When cubic Li3InN2 (space group No. 206) is calculated with HSE06, the magnetic moment is 0.00 μB/formula unit. We ran PBEsol on tetragonal VFePtPd (space group No. 119) (remark: doubtful) and found that its net moment per formula unit is 1.46 μB. When monoclinic Nb2Cr4Ge3C3 (space group No. 15) is calculated with r²SCAN, the net moment per formula unit is 0.00 μB. We ran r²SCAN on tetragonal PaSnN (space group No. 129) and found that its magnetic moment is 0.76 μB per formula unit. When orthorhombic Co5Ni3B4 (space group No. 38) is calculated with r²SCAN, the total spin moment is 0.00 μB/formula unit. We ran r²SCAN on rhombohedral MgBe8P6 (space group No. 166) and found that its total spin moment is 0.00 μB/formula unit. When Ca2MgTe2I2 (space group R-3m) is calculated with HSE06+D3, the magnetic moment per formula unit is 0.00 μB. We ran HSEsol on cubic CsBPO4F (space group No. 198) and found that its magnetic moment is 0.00 μB/formula unit. When MgBeSn2As4 (space group I-4) is calculated with r2SCAN+rVV10, the magnetic moment per formula unit is 0.00 μB. When hexagonal ThNi2Al3 (space group No. 191) is calculated with r²SCAN, the total spin moment per formula unit is 0.00 μB. When rhombohedral Fe3CoGe4 (space group No. 146) is calculated with r²SCAN, the total magnetization is 0.00 μB per formula unit. We ran r2SCAN+rVV10 on Mo7ReS16 (space group Amm2) and found that its total magnetic moment is 0.00 μB per formula unit. When triclinic ZnCuMo2O8 (space group No. 2) is calculated with r2SCAN0 (remark: another spin order may be lower), the net magnetic moment is 1.00 μB per formula unit. When Nb4Cr2Zn7 (space group R-3m) is calculated with PBE, the net moment per formula unit is 0.00 μB. When orthorhombic ThRu2B2 (space group No. 70) is calculated with r²SCAN, the total magnetic moment per formula unit is 0.00 μB. When monoclinic Rb3Ce2SnS6 (space group No. 12) is calculated with r2SCAN+rVV10, the total spin moment per formula unit is 0.00 μB.